DFT results

At the MACE-MPA-0 (machine-learned potential) level, trigonal Mg₃Zn₃S₄Se₂ (P3m1) shows a Hill shear modulus of 21.50 GPa, an aggregate Young's modulus Y (VRH) of 57.21 GPa, an elastic stiffness c11 of 88.27 GPa, an elastic stiffness c12 of 43.35 GPa, an elastic stiffness c13 of 36.35 GPa and an elastic stiffness c33 of 97.12 GPa.
At the r2SCAN+SOC level, CrB-type VB (Cmcm) (remark: The undoped crystal's own electrons and holes change the coefficient by 10 μV/K or more up to 10²¹ per cm³ at 300 K, up to 10²¹ at 600 K and up to 10²¹ at 900 K, and the second set's often at heavier doping and lower temperature too. Those values, of which some even have their sign reversed, hang on the overlap, and on giving electrons and holes the same relaxation time. r2SCAN can close a real gap. HSE06 gives these bands no gap) shows an undoped Seebeck coefficient at 300 K of -19 μV K⁻¹, an undoped Seebeck coefficient at 600 K of -31 μV K⁻¹ and an undoped Seebeck coefficient at 900 K of -38 μV K⁻¹.
At the r2SCAN+U level, ericlaxmanite (Cu₄O(AsO₄)₂) shows an energy above the ground-state hull of 10 meV atom⁻¹ and a ρ of 5.02 g/cm3.
According to r2SCAN+U+rVV10, trigonal K₃Ag₂NiCl₉ (P3̄m1) has a ΔEf of -1.31 eV per atom.
According to r2SCAN with HSE06 band edges, a substitutional fluorine impurity at the sulfur site in tetragonal Tb₂Ti₂O₅S₂ (I4/mmm) (growth conditions giving the lowest defect formation energy) (remark: further charges may be stable) has a defect formation energy ΔHD,q (q = +1, EF = EV) of -1.37 eV.
According to r2SCAN, orthorhombic Rb₃TcO₃ (Cmcm) has a Tc–O nearest-neighbor distance of 1.83 Å and a Rb–O nearest-neighbor distance of 2.84 Å.
At the r2SCAN shifted to the HSE06 gap level, tetragonal Zr₃Pt₄Sb₄ (I4̄2m) shows a calculated energy difference ΔE (absorption onset minus band gap) of 0.57 eV, a photon energy hν at the 10 per micron onset of direct absorption of 2.18 eV, a direct absorption coefficient at 589 nm of 4.4 per μm and an ideal solar cell efficiency η (thickness L = 0.5 μm, direct absorption) of 15.4 %.
At the HSE06+SOC level, the junction between Ga₀.₇₅Al₀.₂₅As and Ga₀.₁₈₇₅Al₀.₈₁₂₅As (substrate: GaAs(001)) shows an Ec(second layer) - Ec(first layer) of 0.014 eV, an Ev(first layer) - Ev(second layer) of 0.330 eV, a calculated Eg(first layer) of 1.623 eV and a calculated Eg(second layer) of 1.967 eV.
At the r2SCAN level, orthorhombic NdPtGa (Pnma) shows an average QTAIM atomic volume of Nd of 19.2 Å3, an average QTAIM atomic volume of Pt of 26.5 Å3 and an average QTAIM atomic volume of Ga of 16.5 Å3.
At the r2SCAN level, tetragonal Ba₂Y₂O₅ (P4/mmm) shows a ∂Eg/∂p of 23.0 meV/GPa, a calculated band gap volume deformation potential of -2.17 eV, a calculated change in the smallest direct energy gap per unit volumetric strain of -2.17 eV and a bulk modulus B of 94.4 GPa.
At the r2SCAN level, orthorhombic BeGeN₂ (Pna2₁) (at 600 kelvin) shows a lattice contribution to the thermal conductivity of 24 W/m·K, an isotopically pure lattice thermal conductivity of 26 W/m·K, a lattice thermal conductivity including grain-boundary scattering (100 nm grains) of 13 W/m·K, a lattice contribution to the thermal diffusivity of 6.3 mm²/s, a ρc_v of 3.86 MJ/(m³ K) and an anharmonic linewidth/frequency (heat-capacity-weighted, %) of 0.72.
Experiment gives SnO2 (P42/mnm) a shear modulus of 101.67 GPa (rutile, 298 K, Hill average from single-crystal constants, ultrasonic pulse), a Young's modulus of 263 GPa (298 K), a C11 of 261.7 GPa (cassiterite (rutile structure), 298 K), a C12 of 177.2 GPa (cassiterite (rutile structure), 298 K) and a C13 of 155.5 GPa (cassiterite (rutile structure), 298 K). At the r2SCAN level, tetragonal rutile SnO₂ shows a Hill shear modulus of 98.83 GPa, an aggregate Young's modulus Y (VRH) of 255.9 GPa, an elastic stiffness c11 of 256.1 GPa, an elastic stiffness c12 of 175.5 GPa and an elastic stiffness c13 of 151.3 GPa.
According to r2SCAN, monoclinic CrRu₅ (Cm) has a ΔEf of 0.03 eV per atom.
At the HSE06 level, monoclinic Li₂SnPbBr₆ (Pm) shows a ΔEf of -1.25 eV per atom.
At the r2SCAN+rVV10 level, CsPHSe3 (C2/m) shows an energy above the ground-state hull of 0.0 meV atom⁻¹, a crystal binding energy relative to isolated atoms of 3.03 eV per atom and a ρ of 4.09 g/cm3.
At the r2SCAN+U shifted to the HSE06 gap level, CuFe5(PO4)6 (R3) shows a calculated energy difference ΔE (absorption onset minus band gap) of 0.02 eV, a photon energy hν at the 10 per micron onset of direct absorption of 2.19 eV, a direct absorption coefficient at 589 nm of 0.00 per μm and an ideal solar cell efficiency η (thickness L = 0.5 μm, direct absorption) of 19.6 %.